Calculated properties

## BaBe2ZnB2O6F2 (P-3)
SevenNet-l3i5 (machine-learned potential) results
cell volume V (Z = 1): 147.2 Å³
volume per atom: 10.51 Å³

## InGe (Pm-3m, no. 221)
PBEsol results
cell volume V (2 atoms): 43.32 Å³